When hexagonal PPtSr [#187] is calculated with r2SCAN, the cell volume (3 atoms) is 65.96 Å³.
We ran HSE06+D3(BJ) on monoclinic S3SeVZr [#8] and found that its cell volume is 237.9 Å³ and its number of atoms in the cell is 12.
When K2Pd3Se4 [Fddd] is calculated with r2SCAN, the cell volume is 1860 Å³, the number of atoms in the cell is 72 and the volume per atom is 25.83 Å³.
We ran MACE-MPA-0 (machine-learned potential) on FePtPdNi [Pmm2] and found that its cell volume (Z = 3) is 165.2 Å³.
We ran PBEsol on In2AlN3 [P-3m1] and found that its cell volume (Z = 1) is 66.91 Å³.
When hexagonal CuInZr [#194] is calculated with r2SCAN+rVV10, the cell volume (6 atoms) is 108.6 Å³.
We ran r2SCAN on cubic MnO [#216] and found that its cell volume is 102.2 Å³, its number of atoms in the cell is 8 and its volume per atom is 12.78 Å³.
When tetragonal InMo3N5 [#123] is calculated with r2SCAN, the cell volume (9 atoms) is 116.5 Å³.
We ran PBEsol on AgLi2AsTe4 [I-42m] and found that its cell volume is 468.7 Å³ and its number of atoms in the cell is 16.
When MgCdZn2TeS3 [Cm] is calculated with r2SCAN, the cell volume (16 atoms) is 382.4 Å³.
When β-SnSe [Cmcm] is calculated with rev-vdW-DF2, the cell volume (8 atoms) is 214.4 Å³ and the volume per atom is 26.80 Å³.
When rhombohedral Al2B2N3Sb [#160] is calculated with PBE+D3(BJ), the cell volume (hexagonal axes) is 265.2 Å³ and the number of formula units Z is 3.